GdNb6Sn5 intermetallic (R-3m, #166); PBE+U; unit-cell volume (hexagonal axes, 72 atoms) 1534 Å³
Ti3Pd intermetallic (I4/mmm, #139); OFR2; unit-cell volume 127.6 Å³; number of formula units Z 2
barium palladium germanide BaPdGe3 (I4mm, #107); r2SCAN+rVV10; unit cell volume (Z = 2) 214.9 Å³
CeGeAsO6 (P312); r2SCAN meta-GGA; unit-cell volume (9 atoms) 109.0 Å³
Nb2Mo3 intermetallic (R-3m, #166); r2SCAN meta-GGA; volume of the unit cell (hexagonal axes) 247.4 Å³; number of formula units Z 3
Sr2CuO2Br2 (I4/mmm, #139); PBE+D3(BJ); cell volume V 270.5 Å³; number of atoms in the cell 14; volume per atom 19.32 Å³
tantalum niobium oxide TaNbO5 (P2_1/m, #11); r2SCAN meta-GGA; cell volume V 194.6 Å³; number of atoms in the cell 14; volume per atom 13.90 Å³
Hf3Ge2 (P4/mbm); PET-OMAD-S (machine-learned potential); volume of the conventional unit cell 183.7 Å³; number of formula units Z 2